1. Ge2Bi2STe4 [Cm]: PBE cell volume (18 atoms) 583.0 Å³
2. Ni2Pd6Ag [P-6m2]: r2SCAN cell volume 131.8 Å³, number of formula units Z 1, volume per atom 14.64 Å³
3. CaAl2Si2O8 [P-3]: PBEsol cell volume (13 atoms) 166.7 Å³, volume per atom 12.82 Å³
4. Ta4VS8 [Cm]: PET-OMat-S (machine-learned potential) cell volume 479.2 Å³, number of formula units Z 2, volume per atom 18.43 Å³
5. Na2ZnSn2S6 [Fdd2]: vdW-DF-cx cell volume 2217 Å³, number of formula units Z 8, volume per atom 25.19 Å³
6. GaAlNAs [P-6m2]: revTPSS cell volume 66.44 Å³, number of atoms in the cell 4
7. Ba2TiSnO6 [P4mm]: MACE-MPA-0 (machine-learned potential) cell volume (10 atoms) 140.2 Å³
8. Sc2Ga4AlInO12 [C2]: PBEsol cell volume (40 atoms) 454.5 Å³, volume per atom 11.36 Å³
9. Cu2AlBSe4 [I-4]: r2SCAN cell volume (Z = 2) 307.2 Å³
10. Ag2Cu3Al2 [C2/m]: r2SCAN+SOC cell volume (14 atoms) 195.3 Å³
11. ThSn4 [P4/mmm]: r2SCAN cell volume (Z = 2) 275.7 Å³
12. NaAcVO4 [P4/nmm]: r2SCAN cell volume (Z = 2) 187.3 Å³
13. La2NiSiO6 [P4/mmm]: PBE cell volume (Z = 1) 112.1 Å³, volume per atom 11.21 Å³
14. LiLu2SbO6 [P21/c]: HSE06 cell volume (Z = 2) 234.4 Å³, volume per atom 11.72 Å³
15. VIrGa [I4mm]: r2SCAN cell volume 82.55 Å³, number of atoms in the cell 6
16. TiIrCu [Cmcm]: PBEsol cell volume 170.7 Å³, number of formula units Z 4